Computed values

We ran AM05 on Ti2Ni4SnGa (#123) and found that its unit-cell volume (8 atoms) is 105.7 Å³.
We ran PBEsol on MgScIr4 (#216) and found that its volume of the conventional unit cell is 390.4 Å³ and its number of formula units Z is 4.
When CsMgKTe2 (#12) is calculated with PET-OMAD-S (machine-learned potential), the volume of the unit cell (20 atoms) is 855.1 Å³.
When BaCoIrCu (#8) is calculated with SevenNet-l3i5 (machine-learned potential), the cell volume (Z = 2) is 167.9 Å³.
We ran r2SCAN on TaMn3Al2 (#139) and found that its volume of the conventional unit cell is 349.0 Å³, its number of atoms in the cell is 24 and its volume per atom is 14.54 Å³.
We ran r2SCAN+rVV10 on HfSnO4 (#65) and found that its volume of the conventional unit cell is 147.2 Å³ and its number of atoms in the cell is 12.
We ran r2SCAN on SrCa2ZnF8 (#10) and found that its unit cell volume (Z = 1) is 160.7 Å³.
When NaTaOCl4 (#12) is calculated with r2SCAN+rVV10, the volume of the unit cell (14 atoms) is 309.9 Å³.